With r²SCAN, we obtain for Pd19Ge12 (space group C2, #5) an energy above hull (E_hull) of 72 meV/atom, an energy of cohesion of 4.43 eV/atom, a density of states at the Fermi level of 0.32 per eV per atom, a bare linear specific-heat coefficient γb of 23.6 mJ/(mol K²) and a theoretical density of 9.78 g/cm^3.
With PBEsol+DMFT, we obtain for PdNiIn4 (space group P4/mmm, #123) (using the PdAuIn4 cell parameters) an electronic specific heat coefficient Cel/T of 7.764 mJ/(mol K²).
Calculations on Au3Sn4 (space group C2/m, #12) with r²SCAN yield an energy above hull (E_hull) of 23 meV/atom, an energy of cohesion of 3.43 eV/atom, a density of states at the Fermi level of 0.34 per eV per atom, a bare linear specific-heat coefficient γb of 5.67 mJ/(mol K²), a theoretical density of 10.54 g/cm^3 and a SOC-corrected formation energy of -0.105 eV/atom.
Calculations on SrCo4As12 (space group Im-3, #204) with r²SCAN yield an energy above hull (E_hull) of 51 meV/atom, an energy of cohesion of 3.59 eV/atom, a density of states at the Fermi level of 0.33 per eV per atom, a bare linear specific-heat coefficient γb of 13.4 mJ/(mol K²) and a theoretical density of 7.01 g/cm^3.
Calculations on CoN (space group F-43m) with r²SCAN yield a lattice vibrational entropy at 50 K of 2.6 J/(mol K), a lattice vibrational entropy at 100 K of 10.4 J/(mol K), a lattice vibrational entropy at 200 K of 25.8 J/(mol K), a lattice vibrational entropy at 298 K of 39.2 J/(mol K), a lattice vibrational entropy at 600 K of 68.8 J/(mol K) and a lattice vibrational entropy at 1000 K of 93.0 J/(mol K).
Calculations on Ti2TaVN2 (space group P4mm, #99) with PBEsol+DMFT yield an electronic specific heat coefficient Cel/T of 11.934 mJ/(mol K²).
Calculations on NbRuTe (space group R-3m, #166) with r2SCAN+rVV10 yield an energy above hull (E_hull) of 84 meV/atom, an energy of cohesion of 5.65 eV/atom, a density of states at the Fermi level of 0.62 per eV per atom, a bare linear specific-heat coefficient γb of 4.38 mJ/(mol K²), a theoretical density of 7.77 g/cm^3 and a SOC-corrected formation energy of -0.324 eV/atom.
With r2SCAN+rVV10, we obtain for GeSb2Te4 (space group Pbam, #55) a lattice vibrational entropy at 50 K of 74.9 J/(mol K), a lattice vibrational entropy at 100 K of 161.7 J/(mol K), a lattice vibrational entropy at 200 K of 271.6 J/(mol K), a lattice vibrational entropy at 298 K of 338.8 J/(mol K), a lattice vibrational entropy at 600 K of 459.2 J/(mol K) and a lattice vibrational entropy at 1000 K of 548.1 J/(mol K). Experiment gives GeSb2Te4 (layered tetradymite-like, R-3m) a standard entropy of 308.25 J/(mol K) (298 K, silver-saturated, extrapolated from 455-505 K, EMF of galvanic cells).
Calculations on Hg2MoF5 (space group C2/m, #12) with r2SCAN+U yield an energy above hull (E_hull) of 101 meV/atom, a density of states at the Fermi level of 0.18 per eV per atom, a bare linear specific-heat coefficient γb of 3.44 mJ/(mol K²), a theoretical density of 6.66 g/cm^3 and a SOC-corrected formation energy of -1.969 eV/atom.
Calculations on Fe3CoSn8 (space group P422, #89) with PBEsol+DMFT (remark: not the ground state) yield an electronic specific heat coefficient Cel/T of 151.4 mJ/(mol K²).
Calculations on Ti2Fe2RhPtGa2 (space group P-4m2, #115) with r²SCAN yield an energy above hull (E_hull) of 52 meV/atom, an energy of cohesion of 5.04 eV/atom, a density of states at the Fermi level of 0.27 per eV per atom, a bare linear specific-heat coefficient γb of 5.12 mJ/(mol K²), a theoretical density of 9.82 g/cm^3 and a SOC-corrected formation energy of -0.600 eV/atom.
With r²SCAN, we obtain for Y2NiPd3Al4 (space group P-4m2, #115) an energy above hull (E_hull) of 69 meV/atom, an energy of cohesion of 4.76 eV/atom, a density of states at the Fermi level of 0.67 per eV per atom, a bare linear specific-heat coefficient γb of 15.7 mJ/(mol K²) and a theoretical density of 6.14 g/cm^3.